DFT results

Compound  Space group  Theory  Magnetic moment [μB/atom]
In₃Sc  I4/mmm, No. 139  r2SCAN  0.00